Computed values

When LaNiO6Br in No. 149 (on the lattice of LaNiO6I) is calculated with DFT (r2SCAN), the Hill-averaged shear modulus G_H is 48.86 GPa, the modulus of elasticity (Hill average) is 127.0 GPa, the elastic stiffness c11 is 193.9 GPa, the elastic stiffness c12 is 83.77 GPa, the elastic stiffness c13 is 60.79 GPa and the elastic stiffness c33 is 159.5 GPa.

When Co5Ag3 in No. 25 is calculated with EAM (force field), the Hill-averaged shear modulus G_H is 43.57 GPa, the modulus of elasticity (Hill average) is 119.4 GPa, the Poisson's ratio ν_H in the Hill approximation is 0.370, the longitudinal wave velocity of the polycrystalline aggregate is 4.731 km s⁻¹, the v_t (polycrystal) is 2.148 km s⁻¹ and the elastic Debye temperature θ_D is 302.1 K.

When Ni2CuAl3 in No. 65 is calculated with PET-OMat-S (machine-learned potential), the Hill-averaged shear modulus G_H is 64.25 GPa, the modulus of elasticity (Hill average) is 167.8 GPa, the Poisson's ratio ν_H in the Hill approximation is 0.306, the longitudinal wave velocity of the polycrystalline aggregate is 6.261 km s⁻¹, the v_t (polycrystal) is 3.311 km s⁻¹ and the elastic Debye temperature θ_D is 476.5 K.

We ran PET-MAD-S 1.6 (machine-learned potential) on Pd3Sn4 in R-3m and found that its Hill-averaged shear modulus G_H is 29.10 GPa, its modulus of elasticity (Hill average) is 79.13 GPa, its elastic stiffness c11 is 119.1 GPa, its elastic stiffness c12 is 81.36 GPa, its elastic stiffness c13 is 75.58 GPa and its elastic stiffness c33 is 143.0 GPa.

When ScInW2O8 in No. 164 is calculated with PET-MAD-S 1.6 (machine-learned potential), the Hill-averaged shear modulus G_H is 18.68 GPa, the modulus of elasticity (Hill average) is 47.82 GPa, the elastic stiffness c11 is 87.74 GPa, the elastic stiffness c12 is 40.93 GPa, the elastic stiffness c13 is 18.22 GPa and the elastic stiffness c33 is 37.22 GPa.

When CuAu-ordered copper aluminium diselenide is calculated with PET-OMAD-S (machine-learned potential), the Hill-averaged shear modulus G_H is 26.30 GPa, the modulus of elasticity (Hill average) is 70.22 GPa, the elastic stiffness c11 is 116.7 GPa, the elastic stiffness c12 is 38.32 GPa, the elastic stiffness c13 is 59.27 GPa and the elastic stiffness c33 is 91.76 GPa.

We ran PET-MAD-S 1.6 (machine-learned potential) on Ti4ZnInN2 in No. 187 and found that its Hill-averaged shear modulus G_H is 90.12 GPa, its modulus of elasticity (Hill average) is 221.6 GPa, its elastic stiffness c11 is 259.3 GPa, its elastic stiffness c12 is 68.31 GPa, its elastic stiffness c13 is 84.22 GPa and its elastic stiffness c33 is 236.1 GPa.

When CsYS2 in P63/mmc is calculated with MACE-MPA-0 (machine-learned potential), the Hill-averaged shear modulus G_H is 25.35 GPa, the modulus of elasticity (Hill average) is 62.99 GPa, the elastic stiffness c11 is 75.06 GPa, the elastic stiffness c12 is 23.71 GPa, the elastic stiffness c13 is 21.73 GPa and the elastic stiffness c33 is 82.52 GPa.

We ran PET-OMat-S (machine-learned potential) on Ni2AuZn in No. 59 and found that its Hill-averaged shear modulus G_H is 40.15 GPa, its modulus of elasticity (Hill average) is 110.8 GPa, its Poisson's ratio ν_H in the Hill approximation is 0.380, its longitudinal wave velocity of the polycrystalline aggregate is 4.173 km s⁻¹, its v_t (polycrystal) is 1.837 km s⁻¹ and its elastic Debye temperature θ_D is 260.9 K.

When Be2Sn2P3Bi in No. 5 is calculated with PET-MAD-S 1.6 (machine-learned potential), the Hill-averaged shear modulus G_H is 41.51 GPa, the modulus of elasticity (Hill average) is 103.0 GPa, the Poisson's ratio ν_H in the Hill approximation is 0.241, the longitudinal wave velocity of the polycrystalline aggregate is 4.828 km s⁻¹, the v_t (polycrystal) is 2.822 km s⁻¹ and the elastic Debye temperature θ_D is 331.5 K.

We ran PET-OMAD-S (machine-learned potential) on TiSi2C3 in P3m1 and found that its Hill-averaged shear modulus G_H is 86.69 GPa, its modulus of elasticity (Hill average) is 225.8 GPa, its elastic stiffness c11 is 369.5 GPa, its elastic stiffness c12 is 106.6 GPa, its elastic stiffness c13 is 92.50 GPa and its elastic stiffness c33 is 392.1 GPa.

We ran SevenNet-0 (machine-learned potential) on Hf4IrAu in No. 123 and found that its Hill-averaged shear modulus G_H is 20.07 GPa, its modulus of elasticity (Hill average) is 57.37 GPa, its elastic stiffness c11 is 163.6 GPa, its elastic stiffness c12 is 131.8 GPa, its elastic stiffness c13 is 121.5 GPa and its elastic stiffness c33 is 145.6 GPa.